First-principles data

Formula	Symmetry	Theory	Raman efficiency (strongest line) [×10⁻⁹ per cm per sr]	Combined scattering efficiency of all Raman-active modes [×10⁻⁹ per cm per sr]
ZrTiN2	P4/mmm	DFT (r2SCAN)	0	0
La3Ga	Pm-3m	DFT (r2SCAN)	0	0